rVV10 predicts that trigonal Sn₂PtS₄Se₂ (P3m1, #156) has a unit-cell volume of 207.3 Å³, a number of formula units Z of 1 and a volume per atom of 23.03 Å³.
r2SCAN meta-GGA predicts that CaLa3Ir (P-1) has a volume of the conventional unit cell of 365.7 Å³ and a number of atoms in the cell of 10.
DFT (PBE) predicts that Co4Rh3Al7 (P3m1) has a unit-cell volume of 189.9 Å³ and a number of formula units Z of 1.
DFT (PBEsol) predicts that cubic MgIrCuAl (F-43m, #216) has a conventional cell volume of 221.3 Å³ and a number of atoms in the cell of 16.
RPBE predicts that cubic WMoSi (F-43m, #216) has a unit cell volume of 217.2 Å³ and a number of atoms in the cell of 12.
r2SCAN meta-GGA predicts that tetragonal Ruddlesden–Popper Ca₃Mn₂O₇ has a volume of the unit cell (24 atoms) of 263.8 Å³.
HSE06 hybrid DFT predicts that trigonal Mo₂Si (P-31m, #162) has a unit cell volume of 155.7 Å³ and a number of atoms in the cell of 9.
MACE-MPA-0 (machine-learned potential) gives rhombohedral Zr₄MoN₅ (R-3m, #166) a volume of the conventional unit cell (hexagonal axes, 30 atoms) of 357.6 Å³.
r2SCAN meta-GGA predicts that monoclinic Sc₆SeS₃ (P2₁/m, #11) has a cell volume V of 392.6 Å³, a number of formula units Z of 2 and a volume per atom of 19.63 Å³.
rev-vdW-DF2 gives trigonal AlBNP (P3m1, #156) a unit-cell volume (4 atoms) of 52.72 Å³ and a volume per atom of 13.18 Å³.
r2SCAN+U predicts that orthorhombic Lu₂PuO₆ (Immm, #71) has a unit-cell volume (18 atoms) of 216.2 Å³.
DFT (PBEsol) gives trigonal B₂NP (P-3m1, #164) a unit cell volume (Z = 1) of 30.52 Å³.